First-principles data

SrZn₂(AsO₄)₂ (P2₁/c, No. 14), aluminum substituting for zinc (Al_Zn), site 4e at 0.08 0.69 0.05, in the growth that favours it most
functional: r2SCAN with HSE06 band edges
formation energy in the +1 charge state with the Fermi level at the valence band maximum: -2.78 eV
formation energy in the -1 charge state with the Fermi level at the valence band maximum: 5.54 eV

Li₅TlO₄ (P4₂/nmc, No. 137), thallium-on-lithium antisite defect (Tl_Li), site 8f at 0.12 0.88 0.25, in the growth that favours it most
functional: r2SCAN with HSE06 band edges
remark: further charges may be stable
formation energy in the +2 charge state with the Fermi level at the valence band maximum: -2.70 eV
formation energy in the 0 charge state with the Fermi level at the valence band maximum: 1.75 eV

NaLi2CuBr4 (I-42m), Li on Cu's site, in equilibrium with the phases into which the crystal would decompose
functional: r2SCAN+rVV10 with HSE06 band edges
remark: Its formation energy is below zero at every Fermi level, so either the crystal takes up this defect in bulk, or a competing phase that would limit it isn't listed
formation energy in the 0 charge state with the Fermi level at the valence band maximum: -0.12 eV

K₄SnO₄ (P-1, No. 2), vacancy on the potassium sublattice (V_K), site 2i at 0.26 0.91 0.33, in the growth that favours it most
functional: r2SCAN with HSE06 band edges
remark: further charges may be stable
formation energy in the 0 charge state with the Fermi level at the valence band maximum: 1.70 eV
formation energy in the -1 charge state with the Fermi level at the valence band maximum: 3.20 eV

Ca₅P₈ (C2/m, No. 12), silicon substituting for phosphorus (Si_P), site 4i at 0.45 0 0.34, in the growth that favours it most
functional: r2SCAN with HSE06 band edges
remark: further charges may be stable
formation energy in the +1 charge state with the Fermi level at the valence band maximum: 0.52 eV
formation energy in the -1 charge state with the Fermi level at the valence band maximum: 0.87 eV

ordered Cd₀.₈₇₅Zn₀.₁₂₅Te (F-43m, No. 216), tellurium-on-zinc antisite defect (Te_Zn), in the growth that favours it most
functional: r2SCAN+rVV10 with HSE06 band edges
formation energy in the +2 charge state with the Fermi level at the valence band maximum: 0.81 eV
formation energy in the +1 charge state with the Fermi level at the valence band maximum: 0.82 eV
formation energy in the 0 charge state with the Fermi level at the valence band maximum: 1.26 eV
formation energy in the -1 charge state with the Fermi level at the valence band maximum: 2.47 eV
formation energy in the -2 charge state with the Fermi level at the valence band maximum: 3.75 eV

orthorhombic Ag₂SnTeS₂ (#44), terbium dopant on a silver site, growth conditions giving the lowest defect formation energy
functional: r2SCAN+rVV10 with HSE06 band edges
remark: further charges may be stable
formation energy in the +2 charge state with the Fermi level at the valence band maximum: 0.71 eV

Ga₂Te₃ (Cc, No. 9), tin substituting for gallium (Sn_Ga), site 4a at 0.03 0.25 0.5, in the growth that favours it most
functional: r2SCAN+rVV10 with HSE06 band edges
formation energy in the +1 charge state with the Fermi level at the valence band maximum: 0.22 eV
formation energy in the 0 charge state with the Fermi level at the valence band maximum: 0.98 eV
formation energy in the -1 charge state with the Fermi level at the valence band maximum: 1.80 eV

Rb₂Hg₂SnTe₄ (C2/m, No. 12), vacancy on the mercury sublattice (V_Hg), in the growth that favours it most
functional: r2SCAN+rVV10 with HSE06 band edges
remark: further charges may be stable
formation energy in the +2 charge state with the Fermi level at the valence band maximum: 0.91 eV
formation energy in the -2 charge state with the Fermi level at the valence band maximum: 0.95 eV

InPS₄ (I-4, No. 82), magnesium substituting for indium (Mg_In), in the growth that favours it most
functional: r2SCAN with HSE06 band edges
formation energy in the +3 charge state with the Fermi level at the valence band maximum: 1.35 eV
formation energy in the +1 charge state with the Fermi level at the valence band maximum: 1.11 eV
formation energy in the 0 charge state with the Fermi level at the valence band maximum: 1.34 eV
formation energy in the -1 charge state with the Fermi level at the valence band maximum: 2.07 eV

BaZnGaF₇ (P2₁/c, No. 14), silicon substituting for gallium (Si_Ga), in the growth that favours it most
functional: r2SCAN with HSE06 band edges
remark: further charges may be stable
formation energy in the +1 charge state with the Fermi level at the valence band maximum: -4.23 eV

Y₂O₂Te (I4/mmm, No. 139), vacancy on the tellurium sublattice (V_Te), in the growth that favours it most
functional: r2SCAN with HSE06 band edges
remark: further charges may be stable; Its formation energy is below zero at every Fermi level, so either the crystal takes up this defect in bulk, or a competing phase that would limit it isn't listed
formation energy in the +2 charge state with the Fermi level at the valence band maximum: -3.25 eV
formation energy in the +1 charge state with the Fermi level at the valence band maximum: -1.79 eV
formation energy in the 0 charge state with the Fermi level at the valence band maximum: -0.18 eV

Ba₃In₂P₄ (C2/c, No. 15), vacancy on the phosphorus sublattice (V_P), site 8f at 0.16 0.09 0.57, in the growth that favours it most
functional: r2SCAN+rVV10 with HSE06 band edges
formation energy in the +3 charge state with the Fermi level at the valence band maximum: 0.33 eV
formation energy in the +2 charge state with the Fermi level at the valence band maximum: 0.35 eV
formation energy in the +1 charge state with the Fermi level at the valence band maximum: 0.40 eV
formation energy in the 0 charge state with the Fermi level at the valence band maximum: 1.34 eV
formation energy in the -1 charge state with the Fermi level at the valence band maximum: 2.39 eV

ordered HgGe₀.₅Si₀.₅As₂ (I-4, No. 82), vacancy on the germanium sublattice (V_Ge), in the growth that favours it most
functional: r2SCAN+rVV10 with HSE06 band edges
formation energy in the +2 charge state with the Fermi level at the valence band maximum: 1.43 eV
formation energy in the 0 charge state with the Fermi level at the valence band maximum: 1.19 eV
formation energy in the -1 charge state with the Fermi level at the valence band maximum: 1.76 eV
formation energy in the -2 charge state with the Fermi level at the valence band maximum: 2.37 eV

Ru3Al2Si3 (P-1), Ru vacancy, site 2i at 0.37 0.03 0.23, in the growth that favours it most
functional: r2SCAN with HSE06 band edges
formation energy in the 0 charge state with the Fermi level at the valence band maximum: 1.80 eV
formation energy in the -1 charge state with the Fermi level at the valence band maximum: 1.80 eV
formation energy in the -2 charge state with the Fermi level at the valence band maximum: 1.81 eV

SrMgF₄ (Cmc2₁, No. 36), interstitial hydrogen (Hᵢ), in the growth that favours it most
functional: r2SCAN with HSE06 band edges
formation energy in the +1 charge state with the Fermi level at the valence band maximum: -3.50 eV
formation energy in the 0 charge state with the Fermi level at the valence band maximum: 3.27 eV
formation energy in the -1 charge state with the Fermi level at the valence band maximum: 9.09 eV